First-principles data

compound  symmetry  theory  remark  result
La2AlTe  Cmcm  r2SCAN+rVV10  -  volume of the conventional unit cell 513.1 Å³; number of atoms in the cell 16
Ba2Ir4In3Ga  No. 115  PET-OMat-S (machine-learned potential)  -  volume of the conventional unit cell 234.9 Å³; number of atoms in the cell 10
ScHfZr6  No. 187  PET-OMat-S (machine-learned potential)  -  volume of the conventional unit cell (8 atoms) 186.0 Å³
A15 Cr3Os  -  PBE  -  volume of the conventional unit cell (8 atoms) 99.91 Å³
Ta3Mn8Cd  No. 156  MACE-MPA-0 (machine-learned potential)  -  volume of the conventional unit cell 159.0 Å³; number of formula units Z 1; volume per atom 13.25 Å³
TiSi5C6  No. 156  PBE  -  volume of the conventional unit cell 131.3 Å³; number of atoms in the cell 12; volume per atom 10.94 Å³
TlInSeS  No. 194  r2SCAN+rVV10  -  volume of the conventional unit cell 402.9 Å³; number of formula units Z 4
Ag2P2O7  No. 12  r2SCAN  -  volume of the conventional unit cell 316.4 Å³; number of formula units Z 2
TiVSi2  No. 25  PBEsol  -  volume of the conventional unit cell (Z = 1) 54.64 Å³
La2NpO6  No. 12  HSE06  -  volume of the conventional unit cell (18 atoms) 256.1 Å³; volume per atom 14.23 Å³
Pb3SnO2F4  No. 11  PBE  -  volume of the conventional unit cell (Z = 2) 402.4 Å³; volume per atom 20.12 Å³
K2NiF4-type Ca2GeO4  -  SevenNet-l3i5 (machine-learned potential)  -  volume of the conventional unit cell 169.4 Å³; number of atoms in the cell 14
InGeO3  No. 162  r2SCAN+D3(BJ)  -  volume of the conventional unit cell 144.6 Å³; number of atoms in the cell 10
Mn4AlSnC2  No. 187  r2SCAN  not the ground state; doubtful  volume of the conventional unit cell (8 atoms) 98.92 Å³
Ti4N2AsSb  P-6m2  PBEsol  -  volume of the conventional unit cell (Z = 1) 106.6 Å³; volume per atom 13.33 Å³
Rb2NiH4  No. 139  r2SCAN  -  volume of the conventional unit cell (Z = 2) 277.4 Å³